| Crystal | Symmetry | Functional | Result |
|---|---|---|---|
| TlAlSi2O6 | I4/mcm | r2SCAN+rVV10 | formation energy -2.45 eV/atom |
| V3AuN | Pm-3m | GGA-PBEsol | net magnetic moment 0.00 μB/atom |